Simulation summary

[vdW-DF2] tungsten(VI) oxytetrabromide in P1: unit cell volume = 174.3 Å³, number of atoms in the cell = 6
[DFT-PBEsol] indium(I) selenide in P-3m1: cell volume V = 78.72 Å³, number of atoms in the cell = 3
[PET-OMat-S (machine-learned potential)] Sc-Ru-Li-Ag compound Sc6Ru2Li3Ag in I4mm: volume of the conventional unit cell (24 atoms) = 474.1 Å³
[r²SCAN+rVV10] Ba2SiP3 in Cmce: unit cell volume (48 atoms) = 1313 Å³